First-principles data

wurtzite gallium mononitride [P6$_{3}$mc], substitutional Cd impurity at the Ga site paired with a substitutional Sc impurity at the Ga site | HSE06 hybrid DFT | transition level above valence band (0/-1) 0.45 eV | transition level below conduction band (0/-1) 2.74 eV
schafarzikite-type MgSb$_{2}$O$_{4}$, substitutional F impurity at the O site, Wyckoff position 8h (0.13, 0.4, 0) | HSE06 hybrid DFT | transition level above valence band (+1/0) 3.09 eV | transition level below conduction band (+1/0) 0.33 eV | transition level above valence band (0/-1) 3.34 eV | transition level below conduction band (0/-1) 0.08 eV